First-principles data

[SevenNet-l3i5 (machine-learned potential)] tetragonal HfO6Sn2Zr in P4/mmm, No. 123: volume of the unit cell = 145.1 Å³, number of formula units Z = 1
[DFT (r2SCAN)] FeTeS in Pmn21: volume of the unit cell = 103.6 Å³, number of atoms in the cell = 6
[DFT (r2SCAN)] Ba4Sm2Cu2O9 in P-4n2: volume of the unit cell = 547.1 Å³, number of formula units Z = 2
[DFT (r2SCAN)] hexagonal Al3CuSn2Y3 in P-62m, No. 189: volume of the unit cell = 196.5 Å³, number of atoms in the cell = 9
[DFT-PBEsol] anti-K2NiF4-type Bi2Ca4O: volume of the unit cell = 361.2 Å³, number of atoms in the cell = 14
[DFT (r2SCAN)] orthorhombic osmium monoboride in Immm, No. 71: volume of the unit cell = 84.00 Å³, number of formula units Z = 4
[DFT (r2SCAN)] rhombohedral N3NbTh in R3c, No. 161: volume of the unit cell (hexagonal axes) = 402.3 Å³, number of atoms in the cell = 30
[PET-OMat-S (machine-learned potential)] tetragonal CuMgSc in I4mm, No. 107: volume of the unit cell = 113.7 Å³, number of formula units Z = 2
[SevenNet-0 (machine-learned potential)] rhombohedral Mg3S4SeSn2 in R3m, No. 160: volume of the unit cell (hexagonal axes, 30 atoms) = 819.8 Å³, volume per atom = 27.33 Å³
[DFT (r2SCAN)] VPdPt in Pmmm: volume of the unit cell = 85.45 Å³, number of atoms in the cell = 6
[GFN1-xTB (tight binding)] In3Al2As5 in R3m: volume of the unit cell (hexagonal axes) = 747.2 Å³, number of atoms in the cell = 30
[PET-OMAD-S (machine-learned potential)] tetragonal AgC2K in P4/mmm, No. 123: volume of the unit cell = 93.95 Å³, number of atoms in the cell = 4
[WC] trigonal Sn2TaTi3 in P-3m1, No. 164: volume of the unit cell = 106.3 Å³, number of formula units Z = 1, volume per atom = 17.72 Å³
[DFT (r2SCAN)] Y2Ru3Ga5 in Ibam: volume of the unit cell = 708.0 Å³, number of formula units Z = 4, volume per atom = 17.70 Å³
[AM05] ZrHgS2 in R-3m: volume of the unit cell (hexagonal axes) = 273.5 Å³, number of atoms in the cell = 12
[EAM (force field)] D019 Co3W in P6_3/mmc, No. 194: volume of the unit cell (Z = 2) = 97.14 Å³